AgH4MoNO4 (space group I-4) / MS2 / calculated Eg^dir: 3.311 eV
AlN, migration of the hydrogen interstitial, wurtzite, singly positive / HSE06 (remark: this method missed its lab check) / migration energy within the (0 0 1) plane: 0.94 eV
Ag2ZnS4C4N4 (space group C2/c) / HSE06 / electronic contribution to the dielectric constant: 3.22 / n: 1.80 / n_max − n_min: 0.229 / sub-bandgap reflectance: 0.081 / high-frequency polarizability α∞: 30.8 Å³ per formula unit
Cr5S8 (space group C2/m) / r2SCAN+rVV10 / mass density: 3.87 g/cc / E_hull (compound itself excluded from the hull): 27 meV/atom / E_coh per atom: 4.32 eV/atom / DOS at the Fermi level: 0.19 per eV per atom
Na2PaPuSe4 (space group P2/m) / r2SCAN+rVV10 / mean Bader effective charge QB of Na: 0.86 e / mean Bader effective charge QB of Pa: 1.97 e / mean Bader effective charge QB of Pu: 1.59 e / mean Bader effective charge QB of Se: -1.32 e
VMo4Rh5 (space group Pmmm) / r²SCAN / unscreened free-electron (Drude) plasma energy: 6.68 eV / minimum Drude plasma frequency over polarization directions: 6.19 eV / energy of the lowest plasmon mode: 10.12 eV / negative of the ratio of the real to the imaginary part of the permittivity at 633 nm: 0.11 / solar absorptance of an opaque sample: 31 % / light transmittance τv of a 10 nm layer: 9 %
SrPdPtSn (space group R3m) / r²SCAN / reflectance at 450 nm: 39 % / reflectance at 550 nm: 51 % / reflectance at 633 nm: 59 % / reflectance at 650 nm: 61 %
WCaBa2O6 (space group I4/m), hydrogen interstitial / r2SCAN with HSE06 band edges (remark: further charges may be stable) / zero-phonon line energy E_ZPL for capture of a hole by the defect with charge 0: 3.72 eV / reorganisation energy λ for hole capture by a centre of charge 0: 0.91 eV / average phonon energy ⟨ħω⟩ for hole trapping at a defect of charge 0: 82 meV / Huang–Rhys factor (lower bound) for hole capture in the 0 charge state: 11.1 / classical barrier height Eb for nonradiative h⁺ capture at q = 0: 2.19 eV / peak photon energy emitted if hole capture by the 0 charge state is radiative: 2.82 eV